Simulation summary

When TaCrSi in P-62m is calculated with DFT-r2SCAN, the ρλ along the worst axis is 43.7 ×10⁻¹⁶ Ω m².
We ran DFT-r2SCAN on Rh6IrPt5 in Immm and found that its Rh–Pt nearest-neighbor distance is 2.70 Å, its Rh–Ir nearest-neighbor distance is 2.71 Å and its Pt–Pt nearest-neighbor distance is 2.73 Å.
We ran DFT-r2SCAN on Sc3AuN in Imma, #74 (remark: metallic, and in good metals electrons carry most of the heat) and found that its B/G ratio is 2.09, its longitudinal speed of sound is 5.57 km/s, its transverse sound velocity is 3.01 km/s, its vm is 3.36 km/s, its ΘD is 390 K and its minimum lattice thermal conductivity is 0.98 W/m·K.
When Zn on the S site in Sr2ZnS3 in Pnma, #62 (4c site (0.01, 0.25, 0.4), most favorable growth conditions for this defect) is calculated with r2SCAN with HSE06 band edges, the energy of formation for net charge +2 with the electron chemical potential at the VBM is -0.91 eV, the energy of formation for net charge +1 with the electron chemical potential at the VBM is 0.54 eV, the energy of formation for net charge 0 with the electron chemical potential at the VBM is 2.51 eV, the energy of formation for net charge -1 with the electron chemical potential at the VBM is 5.32 eV, the energy of formation for net charge -2 with the electron chemical potential at the VBM is 8.20 eV and the energy of formation for net charge -3 with the electron chemical potential at the VBM is 11.65 eV.
We ran DFT-r2SCAN on a neutral O vacancy in Sr2Cu(HSeO3)2(SeO3)2 in P-1, #2 (Wyckoff position 2i (0.13, 0.8, 0.75), O-rich limit) and found that its unrelaxed E_form is 2.79 eV and its change in total magnetic moment is 0.0 Bohr magnetons.
We ran r2SCAN+rVV10 on In3ZrF7 in P1 and found that its elastic tensor component C45 is -1.5 GPa, its elastic tensor component C46 is 2.6 GPa and its elastic tensor component C56 is 4.6 GPa.
When Ti3TaW4 in Cmm2 is calculated with HISS, the mean density of states in a window of roughly ±0.2 eV centred on EF is 0.860 states/eV per atom.
When V3PdN in Cmcm, #63 is calculated with DFT-r2SCAN, the mean Bader charge on vanadium atoms is 1.06 e, the mean Bader charge on palladium atoms is -1.38 e and the mean Bader charge on nitrogen atoms is -1.79 e.
We ran r2SCAN+U on double perovskite lead manganese tungstate in Pnma, #62 and found that its me* along b is 2.3 m₀ and its electron effective mass along [001] is 3.1 m₀.
When a Sb vacancy in ZnSiSb2 in I-42d, #122 is calculated with DFT-HSE06, the E(1-/2-) - E_VBM is 0.77 eV, the E_CBM - E(1-/2-) is 0.41 eV, the E(2-/3-) - E_VBM is 1.06 eV and the E_CBM - E(2-/3-) is 0.12 eV.
We ran DFT-r2SCAN on A-lanthanum oxide and found that its orientation-averaged linear expansion coefficient α(300 K) is 13.2 ppm/K, its mean αL (300–1000 K) is 14.1 ppm/K, its fully quasi-harmonic thermal expansion coefficient at 300 K is 14.4 ppm/K, its Grüneisen parameter γ at 300 K is 2.07, its thermal pressure slope αV·KT at 300 K is 4.5 MPa/K and its ZPE-induced relative change in equilibrium volume is 0.62 % of volume. Measurements on La2O3 (P-3m1) find a linear thermal expansion coefficient of 11.9 10⁻⁶/K (298 to 1053 K).
When RbTbCdTe3 in Cmcm, #63 is calculated with r2SCAN+rVV10 shifted to the HSE06 gap, the index of refraction for a-polarized light (589 nm) is 2.97, the refractive index nb at 589 nm is 2.70 and the n (E ∥ c, λ = 589 nm) is 2.91.
When MgAs2O6 in P-31m is calculated with r2SCAN+D3(BJ)-ATM, the calculated lowest direct bandgap is 4.230 eV.
When La5YMg2 in I4/mmm is calculated with DFT-r2SCAN, the interband imaginary permittivity ε″ at 3 eV is 8.0 and the interband imaginary permittivity ε″ at 5 eV is 3.6.
When ordered CdSe0.75S0.25 in Pmn2_1, #31 is calculated with r2SCAN+rVV10, the electric field gradient Vzz at S is -0.185 ×10²¹ V/m², the S quadrupolar asymmetry parameter ηQ is 0.34, the S quadrupolar coupling constant CQ (absolute value) is 0.310 MHz and the highest-frequency S NQR line is 0.158 MHz.
We ran r2SCAN+rVV10 on SrPtSb in P6_3/mmc, #194 and found that its Pt–Sb nearest-neighbor distance is 2.60 Å, its Sr–Pt nearest-neighbor distance is 3.43 Å and its Sr–Sb nearest-neighbor distance is 3.44 Å.